At the r²SCAN level, MgSnN2 (space group I-42d) (temp. 300 K) shows an a-axis κph within one 100 nm crystallite of 15 W/(m K), a lattice contribution to the thermal conductivity along b within one grain of size 100 nm of 15 W/(m K) and a lattice contribution to the thermal conductivity along c within one grain of size 100 nm of 18 W/(m K).

At the r²SCAN level, La3ScO6 (space group R-3) (temp. 300 K) shows an a-axis κph within one 100 nm crystallite of 3.4 W/(m K), a lattice contribution to the thermal conductivity along b within one grain of size 100 nm of 3.4 W/(m K) and a lattice contribution to the thermal conductivity along c within one grain of size 100 nm of 2.9 W/(m K).

According to r2SCAN+U, LuNiO3 (space group P21/c) (at 300 K) has an a-axis κph within one 100 nm crystallite of 3.9 W/(m K), a lattice contribution to the thermal conductivity along b within one grain of size 100 nm of 4.5 W/(m K) and a lattice contribution to the thermal conductivity along c within one grain of size 100 nm of 4.0 W/(m K).

According to r²SCAN, HgAu2F8 (space group P4/mcc) (temp. 300 K) has an a-axis κph within one 100 nm crystallite of 0.79 W/(m K), a lattice contribution to the thermal conductivity along b within one grain of size 100 nm of 0.79 W/(m K) and a lattice contribution to the thermal conductivity along c within one grain of size 100 nm of 1.1 W/(m K).